Simulation summary

PBEsol+U gives rhombohedral GdPtAl4Ge2 (No. 166) (remark: another spin order may be lower) a magnetic moment per formula unit of 7.09 μB. PBEsol+SOC predicts that hexagonal U3FePt2Ga3 (No. 174) (remark: doubtful; another spin order may be lower) has a magnetic moment per formula unit of 3.71 μB. rev-vdW-DF2 gives trigonal VHf2Se6 (No. 164) (remark: another spin order may be lower) a magnetic moment per formula unit of 1.10 μB. r2SCAN+rVV10 gives RuPd3P5 (Cmc21) a magnetic moment per formula unit of 0.00 μB. HSE gives tetragonal Nb5Fe (No. 123) a magnetic moment per formula unit of 0.46 μB. r2SCAN+rVV10 predicts that tetragonal NiNb8PTe8 (No. 89) has a magnetic moment per formula unit of 0.00 μB. r²SCAN gives monoclinic Ti8Mo2Ir (No. 12) a magnetic moment per formula unit of 0.00 μB. r²SCAN predicts that tetragonal Fe3N (No. 99) has a magnetic moment per formula unit of 0.00 μB. HSE predicts that Rh5Co7 (P3m1) (remark: another spin order may be lower) has a magnetic moment per formula unit of 17.80 μB. HSE gives orthorhombic VNF (No. 65) (remark: not the ground state) a magnetic moment per formula unit of 1.00 μB. DFT-LDA predicts that orthorhombic Nb3N (No. 62) has a magnetic moment per formula unit of 0.00 μB. r2SCAN+rVV10 gives monoclinic Tl2Pt3S4 (No. 10) a magnetic moment per formula unit of 0.00 μB. r2SCAN+rVV10 gives rhombohedral CsNi27Ge9Te18 (No. 160) a magnetic moment per formula unit of 0.00 μB. r2SCAN+rVV10 predicts that monoclinic InSeBr (No. 14) has a magnetic moment per formula unit of 0.00 μB. r²SCAN gives Sr(N3)2 (Fd-3m) a magnetic moment per formula unit of 0.00 μB. GGA-PBEsol predicts that Ti6Sn2N (P-3m1) has a magnetic moment per formula unit of 0.00 μB. r2SCANh predicts that tetragonal Li3BiO4 (No. 136) has a magnetic moment per formula unit of 0.00 μB. GGA-PBE gives LiCa (Cmcm) a magnetic moment per formula unit of 0.00 μB. GGA-PBE predicts that cubic Sm2RhCd (No. 225) (remark: 4f moments left out) has a magnetic moment per formula unit of 0.00 μB. r²SCAN gives orthorhombic RhIn2 (No. 70) a magnetic moment per formula unit of 0.00 μB. r²SCAN predicts that Ta8Fe (I4/mmm) (remark: the magnetic order is undecided) has a magnetic moment per formula unit of 0.00 μB. r2SCAN+rVV10 predicts that Mg2BN2F (R-3m) has a magnetic moment per formula unit of 0.00 μB. r²SCAN predicts that trigonal YbMg2N2 (No. 164) has a magnetic moment per formula unit of 0.00 μB. r²SCAN gives MgCuAs (P4/nmm) a magnetic moment per formula unit of 0.00 μB.